Calculated properties

Q: What does r2SCAN+SOC give for Mg3GeN in Pm-3m, no. 221?
A: The density of electronic states g(E) within roughly 0.2 eV on either side of the Fermi level is 0.554 states/eV per atom.

Task: estimate the r²SCAN result for Ca7TaSi2N9 in P21/m, no. 11.
Answer: elastic stiffness constant C11 193 GPa, elastic stiffness constant C12 55.0 GPa, elastic stiffness constant C13 84.2 GPa, elastic stiffness constant C22 218 GPa, elastic stiffness constant C23 48.3 GPa and elastic stiffness constant C33 208 GPa

Task: estimate the r²SCAN result for Si(111) contacted by Hf3Si2, with As segregated at the interface.
Answer: interfacial energy 0.90 J/m²

Task: estimate the r2SCAN+U shifted to the HSE06 gap result for Na2NiHfO4 in P2/m, no. 10.
Answer: n(589 nm) nearly ⊥ ab 1.83, b-axis refractive index at 589 nm 1.94 and 589 nm refractive index along an indicatrix axis inclined at 8° to a 1.94

Task: estimate the r²SCAN result for SrTiIr in P4/nmm, no. 129.
Answer: intraband plasma frequency 2.58 eV, root mean square (RMS) electron velocity on the Fermi surface 2.41 ×10⁵ m/s, ρ·λ 20.1 ×10⁻¹⁶ Ω m², minimum plasma frequency 1.34 eV, maximum Drude plasma frequency 3.02 eV and electrical resistivity times electron mean free path (ρ·λ) for transport along the best axis 15.2 ×10⁻¹⁶ Ω m²

Q: What does r2SCAN+rVV10 give for LaSnBi in Cmcm?
A: The r2SCAN+rVV10 work of adhesion to MgO(001) is 0.61 J/m².

Q: What does r2SCAN and r2SCAN+rVV10 give for ordered CdTe0.5Se0.5 in R3m, no. 160?
A: The maximum polar LO phonon wavenumber is 196 cm^-1.
In experiments on CdTe0.5Se0.5 (alloy, wurtzite, P63mc), the zone-centre LO phonon is 194 cm⁻¹ (single crystal, 300 K, CdSe-like mode, average of A1 and E1, far-infrared reflectivity).

Task: estimate the HSE result for CsMg4SbAs2 in P4/mmm, no. 123.
Answer: theoretical electronic band gap 1.53 eV

Task: estimate the r²SCAN result for CeSi3N5 in P212121 (at 300 K).
Answer: ω at 50% κph accumulation (100 nm grains) 102 cm^-1 and ω at 90% κph accumulation (100 nm grains) 418 cm^-1

Q: What does r2SCAN + spin-orbit coupling give for BiTeCl in P63mc (remark: The undoped crystal's own electrons and holes change the coefficient by 10 μV/K or more up to 10¹⁸ per cm³ at 600 K and up to 10¹⁹ at 900 K, and the second set's often at heavier doping and lower temperature too. Those values, of which some even have their sign reversed, hang on the gap, and on giving electrons and holes the same relaxation time. r2SCAN usually makes a gap too narrow. HSE06 gives these bands a gap of 0.78 eV)?
A: The Seebeck coefficient S (undoped, DOS scattering, 300 K) is -766 μV/K, the Seebeck coefficient S (undoped, DOS scattering, 600 K) is -432 μV/K and the Seebeck coefficient S (undoped, DOS scattering, 900 K) is -311 μV/K.

Q: What does r²SCAN give for BaMg2Zn2 in I4/mmm, no. 139?
A: The bare Drude plasma energy is 5.48 eV, the smallest principal value of unscreened ħω_p is 5.12 eV, the lowest bulk plasmon energy is 9.97 eV, the plasmonic figure of merit −ε′/ε″ at 633 nm is 0.73, the solar absorptance αs (opaque) is 29 % and the T_vis of a 10 nm film is 32 %.

Task: estimate the r²SCAN result for the Sc–Mg complex (Sc_Hf–Mg_Hf) in ordered Hf0.5Zr0.5O2 in Pc, no. 7 (modeled as an ordered alloy).
Answer: association energy ((Mg_Hf–Sc_Hf)′′′ from Mg_Hf′′ + Sc_Hf′, positive means attraction) -0.28 eV

Task: estimate the HSE result for substitutional Rh on the La site (Rh_La) in melt-quenched amorphous La2O3 (remark: this method failed its lab check; a learned potential made the glass).
Answer: σ[ε(+1/0)] over sites, level referenced to the VBM 0.30 eV, σ[ε(0/-1)] over sites, level referenced to the VBM 0.15 eV and σ[ε(-1/-2)] over sites, level referenced to the VBM 0.16 eV

Q: What does r2SCAN shifted to the HSE06 gap give for ordered Hf0.75Ti0.25O2 in I-42m, no. 121?
A: The n⊥c (λ = 589 nm) is 2.22 and the real part of the refractive index for E ∥ c at 589 nm is 2.11.

Task: estimate the phonons at Γ and the response to a field (r2SCAN) result for Mg2CdZn2Se5 in C2 (temperature: 900, bands: hse06, carriers: electrons, doping: 19).
Answer: static dielectric constant used in AMSET 8.4 and effective phonon energy for polar optical scattering 31 meV

Q: What does r2SCAN+rVV10 give for HPOF2 in Pbca, no. 61?
A: The energy above the convex hull is 26 meV atom⁻¹, the energy of cohesion is 4.11 eV per atom and the ρ_calc is 2.22 g/cm3.